Calculations on Li4Si3B4F28 (No. 146) with G0W0 from r²SCAN yield a calculated minimum direct gap minus fundamental gap from G0W0, excluding exciton binding of 0.00 eV.
Calculations on TaLuO4 (No. 13) with G0W0 from r²SCAN yield a calculated minimum direct gap minus fundamental gap from G0W0, excluding exciton binding of 0.18 eV.
Calculations on Sr3Al2O6 (I4/mmm) with G0W0 from r²SCAN yield a calculated minimum direct gap minus fundamental gap from G0W0, excluding exciton binding of 0.20 eV.